{"compound": "Ti3GeO8", "space_group": "C222", "system": "v_Ti defect, site 4k at 0.25 0.25 0.75", "method": "r2SCAN with HSE06 band edges", "zero-phonon line for electron capture in charge state 0 [eV]": 2.06, "Franck-Condon shift d_FC for capture of an electron by a center of charge 0 [eV]": 1.45, "average phonon energy ⟨ħω⟩ for electron trapping at a defect of charge 0 [meV]": 88, "classical barrier for nonradiative electron capture in the 0 charge state [eV]": 0.06}
{"compound": "scheelite-type calcium molybdate", "space_group": "I41/a", "system": "Cl_O defect", "method": "HSE", "remark": "further charges may be stable", "zero-phonon line for hole capture in charge state 0 [eV]": 3.16, "relaxation energy for hole capture in charge state 0 [eV]": 0.99, "average phonon energy ⟨ħω⟩ for hole trapping at a defect of charge 0 [meV]": 84, "lower-bound Huang-Rhys factor for capture of a hole by the defect with charge 0": 11.7, "classical nonradiative hole-trapping barrier (defect charge 0 before capture) [eV]": 1.18, "emission maximum assuming radiative hole capture by a center of charge 0 [eV]": 2.17}